- IrMnNi2O6 [No. 146]: r²SCAN V/N 10 Å^3/atom
- Au2BiPd7 [No. 12]: r2SCAN+rVV10 energy relative to competing phases 5 meV per atom
- Al2InP2Sb [No. 119]: PET-OMAD-S (machine-learned potential) elastic modulus C44 41.90 GPa, νH 0.292, empirically estimated Vickers hardness 4.748 GPa, longitudinal acoustic velocity (polycrystalline average) 5.205 km s⁻¹, S-wave velocity of the polycrystalline material 2.823 km s⁻¹, θD^el 321.9 K
- S2Ti, 2D form, parallel-stacked bilayer with S directly above non-interfacial S: vdW-DF-cx (remark: doubtful) D(E) averaged from about 0.2 eV below to about 0.2 eV above EF 0.130 states/eV per atom
- AlLi3 [No. 225]: GGA-PBE total magnetic moment per atom 0.0 μB/atom
- Li3Pd2 [No. 166]: r²SCAN r2SCAN logarithmically averaged phonon energy ħω_log 19.5 meV, λep⟨(ħω)²⟩ with the r²SCAN functional 107 meV²
- ScInGa2N4 [R3m]: GGA-PBEsol calculated Eg 1.0 eV
- BaGe2Rh2 [No. 139]: r²SCAN total magnetic moment per atom 0.0 μB/atom
- Na2GeN2 [Ibam]: HSEsol V/N 13 Å^3/atom
- AgCo3NiO8 [No. 12]: r2SCAN+U (remark: the magnetic order is undecided) largest atomic magnetic moment 1.02 μB, μ_0M_s 0.00 T, energetic preference for ferromagnetism over the lowest-lying alternative ordering -12 meV per magnetic atom
- hcp Zr, under uniaxial strain of -1.2% in the [11-20] direction: PET-OMat-S (machine-learned potential) ΔE vs. the undeformed cell 0.779 meV per atom, uniaxial stress (tension positive) -0.825 GPa
- LaZn [No. 221], -0.5% biaxial strain parallel to (110): GGA-PBEsol crystallographic density Dx 6.802 g/cm³, average nearest-neighbor distance 3.179 Å, shortest bond length from Zn to its first coordination sphere 3.179 Å, longest Zn bond length in the first coordination shell 3.196 Å, relative change in the (110) interplanar spacing 0.312 %